Pd9V2Mg [P4/mmm, #123] | DFT-r2SCAN | magnitude of CQ(V) 1.68 MHz | highest-frequency V NQR line 0.360 MHz
Ga3RhBa4 [Pmm2, #25] | DFT-r2SCAN | N(EF) 0.76 per eV per atom
WGaBa2O6 [R-3m, #166] | r2SCAN+U | in-plane (ab) electron effective mass 7.4 m0
alpha-Al2O3, C(Al)-Y(Al) pair | DFT-HSE06 (remark: the host may rearrange around C_Al–Y_Al(+3)) | trap level Et − Ev (3+/2+) 0.18 eV | trap depth Ec − Et (3+/2+) 7.92 eV
glassy O60In40, Fe(In) center, mean over sites, Fermi level at the valence band's top, against bcc Fe and tetragonal In | DFT-r2SCAN (remark: the same calculation in HSE06 failed its lab check; a learned potential made the glass) | formation energy in charge state +1 -0.08 eV | formation energy in charge state 0 0.68 eV
WTiV2S8 [Pmm2, #25] | DFT (LDA) | density of electronic states g(E) within roughly 0.4 eV on either side of the Fermi level 0.534 states/eV per atom | spin polarization around the Fermi energy 11.09 % | largest on-site spin moment 0.781 μB
InAuSe2 [I-42m, #121] | r2SCAN and r2SCAN+rVV10 | electronic dielectric constant 6.92 | vibrational part of the static dielectric constant 3.42 | RI 2.63 | Δn 0.156 | sub-bandgap reflectance 0.202 | electronic polarizability αe 17.6 Å³ per formula unit
NH4KI2 [I4_1/amd, #141] | DFT-r2SCAN | magnitude of CQ(N) 0.091 MHz | highest-frequency N NQR line 0.068 MHz | Vzz at the H nucleus 3.13 ×10²¹ V/m² | EFG asymmetry parameter η at the H site 0.02 | magnitude of CQ(H) 0.216 MHz | highest-frequency H NQR line 0.163 MHz
Cu2SnF8 [C2/m] | DFT-r2SCAN | spacing between the uppermost valence band and the next one of like spin 0.02 eV
K2Ca2Si2O7 [P-31m] | r2SCAN shifted to the HSE06 gap | ordinary refractive index at 589 nm 1.67 | refractive index at 589 nm for light polarized along c 1.66
glassy SnO2–WO3–ZnO (71 mol% SnO2, 16 mol% WO3, 13 mol% ZnO) | r2SCAN+rVV10 (remark: a learned potential made the glass; this method failed its lab check; its conductivities tend to be low) | diffuson thermal conductivity (Allen-Feldman) at 300 K 0.713 W m-1 K-1 | heat diffusivity at 300 K 0.296 mm²/s
HgAg2GeO4 [Fmm2, #42] | DFT-PBEsol | mean atomic volume 14.9 Å³ per atom